Calculated properties

Within DFT (r2SCAN), intermetallic Li₂NdTl in Fm3̄m (remark: 4f moments left out) is found to have a total magnetization of 0.00 μB per formula unit.

BaLaCuTe₃ (barium lanthanum copper telluride) in Cmcm was studied in DFT-PBE, where its total magnetization equals 0.00 μB per formula unit.

Within r²SCAN+rVV10, MnTa₃Se₈ (manganese tantalum selenide) in Imm2 is found to have a total magnetization of 1.30 μB per formula unit.

Na₂SnMn₃O₈ (sodium tin manganese oxide) in Cmc2₁ was studied in DFT (r2SCAN) (remark: another spin order may be lower), where its total magnetization equals 11.00 μB per formula unit.

Within DFT (r2SCAN), La4CoIn12 in Im-3m is found to have a total magnetization of 0.00 μB per formula unit.

Zr₂InC MAX phase was studied in DFT (r2SCAN), where its total magnetization equals 0.00 μB per formula unit.

LaGaBr₆ (lanthanum gallium bromide) in P2 was studied in hybrid DFT (HSE06), where its total magnetization equals 0.00 μB per formula unit.

Within DFT-PBEsol, VTa₂NbO₈ (vanadium tantalum niobium oxide) in Cmm2 (remark: another spin order may be lower) is found to have a total magnetization of 3.21 μB per formula unit.

Within r²SCAN+U, ScMoF₆ (scandium molybdenum fluoride) in R3̄ (remark: the magnetic order is undecided) is found to have a total magnetization of 0.00 μB per formula unit.

pseudobrookite Ga₂TiO₅ was studied in hybrid DFT (HSE06), where its total magnetization equals 0.00 μB per formula unit.

Gd-211 (Gd211) was studied in DFT (r2SCAN), where its total magnetization equals 0.00 μB per formula unit.

La₃MnGaS₇ (lanthanum manganese gallium sulfide) in P6₃ was studied in TASK (remark: not the ground state), where its total magnetization equals 5.00 μB per formula unit.

Within r²SCAN+U+rVV10, Ni3Ti5Cl24 in P-31m (remark: the magnetic order is undecided) is found to have a total magnetization of 2.00 μB per formula unit.

Within DFT (r2SCAN), KGdS4 in P4/nbm is found to have a total magnetization of 0.00 μB per formula unit.

Hg1 Pb1 S4 Si1 in I4̄ was studied in hybrid DFT (HSE06), where its total magnetization equals 0.00 μB per formula unit.

calcite-type iron borate in R3̄c was studied in BEEF-vdW (remark: in its own antiferromagnetic order), where its total magnetization equals 0.00 μB per formula unit.

Within DFT (r2SCAN), ScCuSn in P63mc is found to have a total magnetization of 0.00 μB per formula unit.

MoMnTe₄ (molybdenum manganese telluride) in P3̄m1 was studied in MGGAC (remark: another spin order may be lower), where its total magnetization equals 3.29 μB per formula unit.

Within DFT (r2SCAN), TaPt in P4/nmm is found to have a total magnetization of 0.00 μB per formula unit.

Within hybrid DFT (HSE06), La₂SnSe (lanthanum tin selenide) in R3̄m is found to have a total magnetization of 0.00 μB per formula unit.

Within DFT (r2SCAN), intermetallic Sr₂Rh₃ in Cmce (remark: the magnetic order is undecided) is found to have a total magnetization of 0.28 μB per formula unit.

Within DFT-PBEsol, intermetallic Fe₂CoPd₂Ni in Amm2 (remark: another spin order may be lower) is found to have a total magnetization of 8.98 μB per formula unit.

Within DFT (r2SCAN), intermetallic Co₂AlRu₃Cu₂ in I4mm (remark: another spin order may be lower) is found to have a total magnetization of 4.31 μB per formula unit.

VWC₂ (vanadium tungsten carbide) in P6₃/mmc was studied in DFT-PBE, where its total magnetization equals 0.00 μB per formula unit.

intermetallic MnFe₃Ni₈ in Fmmm was studied in hybrid DFT (HSE06) (remark: another spin order may be lower), where its total magnetization equals 19.20 μB per formula unit.

Ca₂CoMoO₆ (calcium cobalt molybdenum oxide) in I4/m was studied in DFT-PBEsol (remark: another spin order may be lower), where its total magnetization equals 2.99 μB per formula unit.

Re1 Sb1 Te1 in C2/m was studied in r²SCAN+rVV10, where its total magnetization equals 0.00 μB per formula unit.

Ca2BeSb2 in I-42d was studied in r²SCAN+rVV10, where its total magnetization equals 0.00 μB per formula unit.

Within hybrid DFT (HSE06), CuMnSI in Cc is found to have a total magnetization of 0.00 μB per formula unit.

orthorhombic arsenic pentoxide was studied in DFT (r2SCAN), where its total magnetization equals 0.00 μB per formula unit.

Within DFT-PBE, intermetallic W₃Mo₃Co₇ in R3m (remark: another spin order may be lower) is found to have a total magnetization of 1.69 μB per formula unit.

Within DFT (r2SCAN), intermetallic Ba₂SrZn₂ in P4/mbm is found to have a total magnetization of 0.00 μB per formula unit.